Crystal & Space group & Method & Remark & Magnetic moment [μB per formula unit] \\
\hline
CrVO4-type PVO$_4$ & - & PBEsol0 & not the ground state & 2.00 \\
LaAuGe & P6$_3$/mmc & PBE & - & 0.00 \\
Fe$_2$Pt$_3$Co$_7$ & C2/m & HSE06 & another spin order may be lower & 22.15 \\
CaY$_2$Te$_4$ & P2/m & r2SCAN+rVV10 & - & 0.00 \\
La$_3$YSi$_8$ & P6/mmm & r2SCAN & - & 0.00 \\
Ba$_3$GaTiN$_4$ & C2 & r2SCAN & - & 0.00 \\
NiIn$_2$ & Fm-3m & r2SCAN & - & 0.00 \\
K4MnZn3F12 & R-3m & PBE+U & another spin order may be lower & 5.0 \\
Hf3V4Fe2 & P-1 & r2SCAN & - & 0.15 \\
CrTiF₈ & P2₁/c & r2SCAN+U+rVV10 & the magnetic order is undecided & 2.0 \\
Pt$_5$Ni & Cmmm & PBEsol & - & 1.37 \\
Li$_7$P$_5$ & I-42m & LAK & - & 0.00 \\
CeCd$_2$ & P6/mmm & r2SCAN & - & 1.45 \\
La$_5$Si$_3$N$_9$ & Cmce & r2SCAN & - & 0.00 \\
HfCo5 & Cmmm & TASK & - & 7.01 \\
MgZrCoIn & P4$_2$/mmc & HLE17 & another spin order may be lower & 1.30 \\